Calculated properties

compound & space group & case & functional & remark & result \\
\hline
AlHg$_{3}$La & I4mm & -0.5% biaxial strain in the (001) plane & GGA-PBEsol & - & N(E) within ~0.2 eV of E$_{F}$ 0.424 states/eV per atom; strain energy 0.293 meV per atom; mean in-plane normal stress in the tension-positive convention -0.407 GPa \\
TiRu$_{4}$Mo$_{3}$ & I4/mmm & - & HSE06 & - & N(E) within ~0.2 eV of E$_{F}$ 0.343 states/eV per atom; G$_{Hill}$ 109.4 GPa; isotropic Young's modulus in the Voigt–Reuss–Hill (VRH) scheme 290.5 GPa; C$_{11}$ 399.6 GPa; C$_{12}$ 219.1 GPa; C$_{13}$ 217.2 GPa \\
CrB-type MnB & - & +1.6% biaxial strain in the (010) plane & r²SCAN & - & N(E) within ~0.2 eV of E$_{F}$ 0.295 states/eV per atom; average v$_{F}$ 3.281 10⁵ m/s; spin polarization near the Fermi level -5.07 %; highest spin magnetic moment among all atomic sites 2.209 μ_B \\
Al$_{2}$PtEu & R3m & - & GGA-PBEsol & doubtful & N(E) within ~0.2 eV of E$_{F}$ 1.447 states/eV per atom \\
ordered MoSb$_{0.5}$P$_{0.5}$ & Pmn2$_{1}$ & - & r²SCAN & - & N(E) within ~0.2 eV of E$_{F}$ 0.506 states/eV per atom \\
CuAu$_{3}$Hf$_{2}$ & P4mm & (110) facet, 9.8 Å film & r²SCAN & doubtful & N(E) within ~0.2 eV of E$_{F}$ 0.304 states/eV per atom \\
CuPd$_{2}$ & I4/mmm & on the lattice of Au2Cu & MS2 & - & N(E) within ~0.2 eV of E$_{F}$ 1.409 states/eV per atom; average v$_{F}$ 2.765 10⁵ m/s \\
InPd$_{2}$Mg & Fm-3m & - & HSE06 & - & N(E) within ~0.2 eV of E$_{F}$ 0.311 states/eV per atom; average v$_{F}$ 11.63 10⁵ m/s \\
Ti4MnCu3 & P4/mmm & - & LDA & - & N(E) within ~0.2 eV of E$_{F}$ 1.139 states/eV per atom; highest spin magnetic moment among all atomic sites 0.000 μ_B \\
Ti$_{2}$Si$_{3}$ & P6$_{3}$/mmc & - & HSE06 & - & N(E) within ~0.2 eV of E$_{F}$ 0.326 states/eV per atom \\
Zr3SSe3Te2 & P3m1 & -1.2% biaxial strain in the (0001) plane & vdW-DF-cx & - & N(E) within ~0.2 eV of E$_{F}$ 0.264 states/eV per atom; strain energy 2.792 meV per atom; mean in-plane normal stress in the tension-positive convention -1.325 GPa \\
AlCo$_{2}$Si$_{2}$ & P-3m1 & - & r²SCAN & - & N(E) within ~0.2 eV of E$_{F}$ 0.284 states/eV per atom; isotropically averaged Drude plasma energy 4.544 eV; bare in-plane plasma frequency ω$_{p}$,ab 4.848 eV; intraband plasma frequency ω$_{p}$ (E ∥ c) 3.863 eV; direction-averaged resistivity scaling figure of merit (ρ$_{0λ}$) 14.00 10⁻¹⁶ Ω m²; basal-plane ρλ 12.04 10⁻¹⁶ Ω m² \\
YAu2Sn & I4/mmm & - & GGA-PBEsol & - & N(E) within ~0.2 eV of E$_{F}$ 0.318 states/eV per atom; average v$_{F}$ 10.41 10⁵ m/s; isotropically averaged Drude plasma energy 6.567 eV; direction-averaged resistivity scaling figure of merit (ρ$_{0λ}$) 12.01 10⁻¹⁶ Ω m²; bare in-plane plasma frequency ω$_{p}$,ab 6.576 eV; intraband plasma frequency ω$_{p}$ (E ∥ c) 6.580 eV \\
Sc5CoGa4 & P4/mmm & -3% biaxial strain in the (001) plane, other dimensions held & LDA & - & N(E) within ~0.2 eV of E$_{F}$ 0.491 states/eV per atom; spin polarization near the Fermi level -0.21 %; highest spin magnetic moment among all atomic sites 0.408 μ_B \\
ZrTiSe4 & P2/m & -3% uniaxial strain along [010], other dimensions held & HSE06+D3(BJ) & - & N(E) within ~0.2 eV of E$_{F}$ 0.080 states/eV per atom; strain energy 8.543 meV per atom; axial stress under uniaxial loading (tensile positive) -4.119 GPa \\
BaSr3Pd & I4mm & - & AM05 & - & N(E) within ~0.2 eV of E$_{F}$ 0.709 states/eV per atom \\
HfPd2In & P4/mmm & +1.6% biaxial strain in the (001) plane & optB88-vdW & - & N(E) within ~0.2 eV of E$_{F}$ 0.527 states/eV per atom; average v$_{F}$ 4.042 10⁵ m/s; strain energy 4.619 meV per atom; mean in-plane normal stress in the tension-positive convention 2.448 GPa \\
TiPdGe & P-62m & +0.5% uniaxial strain along [11-20] & r²SCAN & - & N(E) within ~0.2 eV of E$_{F}$ 0.466 states/eV per atom; strain energy 0.118 meV per atom; axial stress under uniaxial loading (tensile positive) 0.748 GPa \\
ZrIn2Al & I4/mmm & - & SCAN+rVV10 & - & N(E) within ~0.2 eV of E$_{F}$ 0.320 states/eV per atom; average v$_{F}$ 6.828 10⁵ m/s \\
ordered Sn$_{0.25}$Si$_{0.75}$ & Cmcm & -2.25% biaxial strain in the (100) plane, other dimensions held & WC & - & N(E) within ~0.2 eV of E$_{F}$ 0.211 states/eV per atom \\
ordered Hf$_{0.6}$Zr$_{0.4}$N & C2/m & on the lattice of Hf3Nb2N5 & LAK & - & N(E) within ~0.2 eV of E$_{F}$ 0.290 states/eV per atom \\
CuAl & I4$_{1}$/amd & - & HISS & - & N(E) within ~0.2 eV of E$_{F}$ 0.274 states/eV per atom; average v$_{F}$ 10.64 10⁵ m/s \\
ZnCuZrSc & P4mm & - & PBEsol+SOC & - & N(E) within ~0.2 eV of E$_{F}$ 1.109 states/eV per atom; highest spin magnetic moment among all atomic sites 0.186 μ_B; largest absolute orbital contribution to an atom's magnetic moment 0.005 μ_B \\
CeAgCd2 & Fm-3m & - & r2SCAN+SOC & - & N(E) within ~0.2 eV of E$_{F}$ 0.587 states/eV per atom; highest spin magnetic moment among all atomic sites 0.969 μ_B; largest absolute orbital contribution to an atom's magnetic moment 0.189 μ_B \\